Simulation summary

[r2SCAN] Co2AlGa3 [Pn-3m]: volume of the conventional unit cell = 175.5 Å³, number of formula units Z = 2
[r2SCAN] SrNi2Ge [No. 194]: unit cell volume (Z = 2) = 152.2 Å³
[HSE06] Zr2C [R-3m]: volume of the unit cell (hexagonal axes) = 154.5 Å³, number of atoms in the cell = 9
[optB88-vdW] Zn4Se3S [Pm-3m]: volume of the unit cell = 151.9 Å³, number of formula units Z = 1, volume per atom = 18.99 Å³
[r2SCAN+D3(BJ)] In2Ga6Te3Se5 [No. 156]: volume of the conventional unit cell (16 atoms) = 447.3 Å³
[PBEsol] CsRbCdSnCl6 [R3]: unit cell volume (hexagonal axes) = 905.8 Å³, number of atoms in the cell = 30, volume per atom = 30.19 Å³
[PET-OMat-S (machine-learned potential)] AgCuHgSiTe4 [No. 82]: volume of the conventional unit cell = 488.6 Å³, number of atoms in the cell = 16
[HSE06] BeHg3Te4 [I-42m]: volume of the conventional unit cell = 503.9 Å³, number of formula units Z = 2